Simulation summary

AgZn3Ga4 in #12 by r²SCAN -> computed band gap 0.0 eV
MgSbAsO6 in P-31c, at 600 K by r²SCAN -> lattice thermal conductivity (a) 6.7 W/(m K), lattice thermal conductivity (b) 6.7 W/(m K), lattice thermal conductivity (c) 2.9 W/(m K)
Cu3HfTa3O11 in #9 by r2SCAN+U -> shear modulus 42 GPa, Young's modulus 118 GPa
BaPd(PO4)2 in #148 by r²SCAN -> vibrational free energy (50 K) 87 meV/atom, vibrational free energy (100 K) 86 meV/atom, vibrational free energy (200 K) 77 meV/atom, vibrational free energy (298 K) 62 meV/atom, vibrational free energy (600 K) -15 meV/atom, vibrational free energy (1000 K) -170 meV/atom
BaCu4S3(010) with a Tc(10-11) overlayer by r2SCAN+rVV10 with HSE06 band edges (remark: this method failed a lab check: a barrier's change between two metals on one substrate) -> electron barrier 0.12 eV, hole barrier 0.75 eV
Sc2AsPSe8 in P1 by PET-MAD-S 1.6+D3(BJ) (machine-learned potential) -> shear modulus (Hill average) 16.76 GPa, Young's modulus (Hill average) 42.76 GPa, Poisson's ratio (Hill average) 0.276
NaRhF4 in #14 by r2SCAN shifted to the HSE06 gap -> refractive index at long wavelengths 1.70, electronic permittivity 2.90, refractive index at 589 nm 1.75, birefringence at long wavelengths 0.077, birefringence at 589 nm 0.113, Abbe number 16
LiBe2GaSe4 in #31 by a fit to the RPA's screening (on r2SCAN's bands) -> inverse range of the screening 1.22 Å⁻¹
Mg3IrCu in #63 by r²SCAN -> states at the Fermi level 0.34 per eV per atom
NaAgTiF6 in #149 by r²SCAN -> lowest optical phonon at the zone centre (negative if imaginary) -42.39 cm⁻¹, mean electronic relative permittivity 2.338, long-wavelength refractive index (mean over directions) 1.529
Zr6Zn7 in #166 by MACE-MPA-0 (machine-learned potential) (remark: without LO-TO splitting) -> highest zone-center phonon frequency 183 cm⁻¹
gamma-dinickel orthosilicate, (001) in-plane biaxial strain of +3% by PBEsol+DMFT -> largest lasting moment of a d shell in the paramagnet 1.884 μB, largest instantaneous moment of a d shell 1.915 μB